Computed values

| formula | space group | method | unit cell volume [Å³] | number of atoms in the cell |
|---|---|---|---|---|
| Mg6S3Se2Te | P3m1 | GGA-PBE | 311.9 | 12 |